Computed values

Compound	Symmetry	Functional	Result
CaAuAl$_2$	Cmcm	DFT-r2SCAN	hull distance 0.0 meV atom⁻¹; cohesive energy 3.79 eV/atom; DOS at E$_F$ 0.30 per eV per atom; unrenormalized Sommerfeld coefficient γ$_0$ 2.84 mJ/(mol K²); density 6.01 g cm⁻³; formation enthalpy with spin-orbit coupling -0.646 eV/atom
Sr$_3$La$_3$YTe$_8$	R$\bar{3}$m	r2SCAN+rVV10	hull distance 35 meV atom⁻¹; cohesive energy 4.73 eV/atom; DOS at E$_F$ 0.35 per eV per atom; unrenormalized Sommerfeld coefficient γ$_0$ 12.4 mJ/(mol K²); density 5.39 g cm⁻³; formation enthalpy with spin-orbit coupling -1.864 eV/atom
RhPtCuZn	F$\bar{4}$3m	DFT-r2SCAN	hull distance 64 meV atom⁻¹; cohesive energy 4.41 eV/atom; DOS at E$_F$ 0.74 per eV per atom; unrenormalized Sommerfeld coefficient γ$_0$ 7.00 mJ/(mol K²); density 13.27 g cm⁻³; formation enthalpy with spin-orbit coupling -0.279 eV/atom
Sr$_3$Ta$_2$O$_2$N$_4$	I4/mmm	DFT-r2SCAN	hull distance 99 meV atom⁻¹; cohesive energy 6.05 eV/atom; DOS at E$_F$ 0.12 per eV per atom; unrenormalized Sommerfeld coefficient γ$_0$ 3.0 mJ/(mol K²); density 7.07 g cm⁻³; formation enthalpy with spin-orbit coupling -1.857 eV/atom
Y8As3PS4	R-3m	DFT-r2SCAN	hull distance 7 meV atom⁻¹; cohesive energy 5.64 eV/atom; DOS at E$_F$ 0.31 per eV per atom; unrenormalized Sommerfeld coefficient γ$_0$ 11.8 mJ/(mol K²); density 5.00 g cm⁻³
CaRuRhGe$_2$	I$\bar{4}$m2	DFT-r2SCAN	hull distance 0.0 meV atom⁻¹; cohesive energy 5.05 eV/atom; DOS at E$_F$ 0.46 per eV per atom; unrenormalized Sommerfeld coefficient γ$_0$ 5.40 mJ/(mol K²); density 7.20 g cm⁻³
Ti6CO2	P-31m	DFT-r2SCAN	hull distance 53 meV atom⁻¹; cohesive energy 6.14 eV/atom; DOS at E$_F$ 0.78 per eV per atom; unrenormalized Sommerfeld coefficient γ$_0$ 16.56 mJ/(mol K²); density 4.94 g cm⁻³
BaIr$_2$Al$_3$	Cmcm	DFT-r2SCAN	hull distance 2 meV atom⁻¹; cohesive energy 5.31 eV/atom; DOS at E$_F$ 0.45 per eV per atom; unrenormalized Sommerfeld coefficient γ$_0$ 6.30 mJ/(mol K²); density 8.46 g cm⁻³; formation enthalpy with spin-orbit coupling -0.785 eV/atom
Ti2Mn3Si4	Cmce	DFT-r2SCAN	hull distance 131 meV atom⁻¹; cohesive energy 4.62 eV/atom; DOS at E$_F$ 0.51 per eV per atom; unrenormalized Sommerfeld coefficient γ$_0$ 10.71 mJ/(mol K²); density 5.19 g cm⁻³
MnCo$_3$Al$_2$	P4/mmm	DFT-r2SCAN	hull distance 28 meV atom⁻¹; cohesive energy 4.49 eV/atom; DOS at E$_F$ 0.34 per eV per atom; unrenormalized Sommerfeld coefficient γ$_0$ 4.80 mJ/(mol K²); density 6.87 g cm⁻³
Zr3Cu5	P4/mmm	DFT-r2SCAN	hull distance 61 meV atom⁻¹; cohesive energy 4.69 eV/atom; DOS at E$_F$ 0.40 per eV per atom; unrenormalized Sommerfeld coefficient γ$_0$ 7.60 mJ/(mol K²); density 7.78 g cm⁻³
BaZnIn$_3$	I$\bar{4}$m2	DFT-r2SCAN	hull distance 41 meV atom⁻¹; cohesive energy 2.58 eV/atom; DOS at E$_F$ 0.35 per eV per atom; unrenormalized Sommerfeld coefficient γ$_0$ 4.15 mJ/(mol K²); density 6.49 g cm⁻³